PtCoHfMg (F4̄3m) was studied in DFT-r2SCAN, where its ΔE_hull equals 15 meV atom⁻¹, its cohesive energy Ec equals 5.30 eV atom⁻¹, its D(EF) equals 0.31 per eV per atom, its bare electronic specific heat coefficient γ equals 2.88 mJ/(mol K²), its mass density equals 11.88 g/cm^3 and its formation energy E_f calculated with spin–orbit coupling (SOC) equals -0.679 eV atom⁻¹. Sn₃Pt₄NiBa₂ (P4̄m2) was studied in DFT-r2SCAN, where its ΔE_hull equals 106 meV atom⁻¹, its cohesive energy Ec equals 4.80 eV atom⁻¹, its D(EF) equals 0.54 per eV per atom, its bare electronic specific heat coefficient γ equals 12.7 mJ/(mol K²), its mass density equals 10.5 g/cm^3 and its formation energy E_f calculated with spin–orbit coupling (SOC) equals -0.645 eV atom⁻¹. Within DFT-r2SCAN, Fe2P-type Pt₂Ge is found to have a ΔE_hull of 68 meV atom⁻¹, a cohesive energy Ec of 5.44 eV atom⁻¹, a D(EF) of 0.19 per eV per atom, a bare electronic specific heat coefficient γ of 1.35 mJ/(mol K²), a mass density of 16.55 g/cm^3 and a formation energy E_f calculated with spin–orbit coupling (SOC) of -0.309 eV atom⁻¹. Ga₃AgBa₂ (Fmmm) was studied in DFT-r2SCAN, where its ΔE_hull equals 47 meV atom⁻¹, its cohesive energy Ec equals 3.04 eV atom⁻¹, its D(EF) equals 0.55 per eV per atom, its bare electronic specific heat coefficient γ equals 7.80 mJ/(mol K²) and its mass density equals 5.60 g/cm^3. LaPd4P2 (P42/mnm) was studied in DFT-r2SCAN, where its ΔE_hull equals 56 meV atom⁻¹, its cohesive energy Ec equals 4.77 eV atom⁻¹, its D(EF) equals 0.81 per eV per atom, its bare electronic specific heat coefficient γ equals 13.37 mJ/(mol K²) and its mass density equals 8.88 g/cm^3. AgPt₃ (R3̄m) was studied in DFT-r2SCAN, where its ΔE_hull equals 28 meV atom⁻¹, its cohesive energy Ec equals 4.99 eV atom⁻¹, its D(EF) equals 1.01 per eV per atom, its bare electronic specific heat coefficient γ equals 9.48 mJ/(mol K²), its mass density equals 18.39 g/cm^3 and its formation energy E_f calculated with spin–orbit coupling (SOC) equals -0.010 eV atom⁻¹. AlCrV₆ (Pm3̄) was studied in DFT-r2SCAN, where its ΔE_hull equals 64 meV atom⁻¹, its cohesive energy Ec equals 4.46 eV atom⁻¹, its D(EF) equals 0.83 per eV per atom, its bare electronic specific heat coefficient γ equals 15.68 mJ/(mol K²) and its mass density equals 5.98 g/cm^3. Al₂Eu (Fd3̄m) was studied in DFT-r2SCAN, where its ΔE_hull equals 0.0 meV atom⁻¹, its cohesive energy Ec equals 3.56 eV atom⁻¹, its D(EF) equals 0.75 per eV per atom, its bare electronic specific heat coefficient γ equals 5.31 mJ/(mol K²) and its mass density equals 5.26 g/cm^3. Experimentally, it has a density of 5.098 g/cm³ (X-ray density). Within DFT-r2SCAN, GaInSr₂ (P4/mmm) is found to have a ΔE_hull of 68 meV atom⁻¹, a cohesive energy Ec of 2.67 eV atom⁻¹, a D(EF) of 0.31 per eV per atom, a bare electronic specific heat coefficient γ of 2.92 mJ/(mol K²) and a mass density of 4.74 g/cm^3. PuHg₂Rb₂Te₄ (C2/m) was studied in r2SCAN+rVV10, where its ΔE_hull equals 57 meV atom⁻¹, its cohesive energy Ec equals 2.76 eV atom⁻¹, its D(EF) equals 0.39 per eV per atom, its bare electronic specific heat coefficient γ equals 8.28 mJ/(mol K²), its mass density equals 6.85 g/cm^3 and its formation energy E_f calculated with spin–orbit coupling (SOC) equals -0.874 eV atom⁻¹. InZr₈ (I4/mmm) was studied in DFT-r2SCAN, where its ΔE_hull equals 37 meV atom⁻¹, its cohesive energy Ec equals 5.42 eV atom⁻¹, its D(EF) equals 0.96 per eV per atom, its bare electronic specific heat coefficient γ equals 20.34 mJ/(mol K²) and its mass density equals 6.78 g/cm^3. Mg5Cu (P4/mmm) was studied in DFT-r2SCAN, where its ΔE_hull equals 39 meV atom⁻¹, its cohesive energy Ec equals 2.08 eV atom⁻¹, its D(EF) equals 0.36 per eV per atom, its bare electronic specific heat coefficient γ equals 5.10 mJ/(mol K²) and its mass density equals 2.55 g/cm^3.